Simulation summary

Task: estimate the r2SCAN with HSE06 band edges result for a magnesium vacancy in MgBeSi$_2$P$_4$ in I$\bar{4}$ (remark: further charges may be stable).
Answer: number of unpaired electrons (q = +4) 0.00, number of unpaired electrons (q = +3) 1, number of unpaired electrons (q = +2) 0.00, number of unpaired electrons (q = -1) 1 and number of unpaired electrons (q = -2) 0.00

Task: estimate the r2SCAN+rVV10 with HSE06 band edges result for interstitial H in GeNb2Te4 in P21/c.
Answer: number of unpaired electrons (q = +1) 0.00 and number of unpaired electrons (q = 0) 1

Task: estimate the r2SCAN with HSE06 band edges result for a substitutional lithium impurity at the zinc site in ZnAlAsS in R3m (remark: further charges may be stable).
Answer: number of unpaired electrons (q = 0) 1 and number of unpaired electrons (q = -1) 0.00

Q: What does r2SCAN with HSE06 band edges give for W on Sb's site in Ca2ScSbO6 in P21/c (remark: further charges may be stable)?
A: The number of unpaired electrons (q = +1) is 0.00, the number of unpaired electrons (q = 0) is 1 and the number of unpaired electrons (q = -1) is 2.

Task: estimate the r2SCAN with HSE06 band edges result for S on Zn's site in 8H-ZnS in P63mc (site 2b at 1/3 2/3 0.75).
Answer: number of unpaired electrons (q = +2) 0.00, number of unpaired electrons (q = +1) 1, number of unpaired electrons (q = 0) 0.00, number of unpaired electrons (q = -1) 1 and number of unpaired electrons (q = -2) 0.00

Q: What does r2SCAN with HSE06 band edges give for a substitutional zirconium impurity at the lanthanum site in LaSeF in P6$_3$/mmc (remark: further charges may be stable)?
A: The number of unpaired electrons (q = +1) is 0.00 and the number of unpaired electrons (q = 0) is 1.

Q: What does r2SCAN with HSE06 band edges give for the nitrogen self-interstitial in c-BN?
A: The number of unpaired electrons (q = +1) is 0.00, the number of unpaired electrons (q = 0) is 1 and the number of unpaired electrons (q = -1) is 0.00.

Q: What does r2SCAN with HSE06 band edges give for a substitutional oxygen impurity at the nitrogen site in YAl$_7$N$_8$ in Cm (Wyckoff position 4b at (0.03, 0.27, 0.2))?
A: The number of unpaired electrons (q = +1) is 0.00, the number of unpaired electrons (q = 0) is 1 and the number of unpaired electrons (q = -1) is 0.00.